DFT results

tantalum(V) oxide (Ta2O5) in C2, (001) surface plane, top layer O, then Ta, from the bulk band edges by r2SCAN → surface IP 9.64 eV
TlPO4 in Cmcm, electrons by HSE06 with spin–orbit coupling → peak relaxation-time-normalized power factor at 300 K 2.4 ×10¹⁰ W/(m K² s), peak relaxation-time-normalized power factor at 600 K 6.7 ×10¹⁰ W/(m K² s), peak relaxation-time-normalized power factor at 900 K 12 ×10¹⁰ W/(m K² s)
Cd3BeSe4 in P-43m by r²SCAN and r²SCAN+rVV10 → max. EO coefficient rij 3.13 pm/V, (n³r)_max 49.6 pm/V, maximum n³r/ε with ε along the applied field 5.16 pm/V, refractive index 2.512
CuZnS2 in R3m, compare: mixture by PBEsol against the same mixture relaxed again → energy above the competing phase assemblage at the GGA-PBEsol level 46 meV atom⁻¹